Computed values

Calculations on In3HfN4 (space group Pm-3m) with SCAN+rVV10 yield a volume of the unit cell of 100.7 Å³ and a number of atoms in the cell of 8. Calculations on Ba8As5At (space group I-4) with r²SCAN+rVV10 yield a volume of the unit cell of 1016 Å³ and a number of formula units Z of 2. Calculations on Pd8BaP2 (space group C2/m) with DFT-r2SCAN yield a unit cell volume of 367.8 Å³ and a number of formula units Z of 2. Calculations on scandium(III) selenide (space group P-3m1) with rev-vdW-DF2 yield a volume of the conventional unit cell (Z = 1) of 121.7 Å³.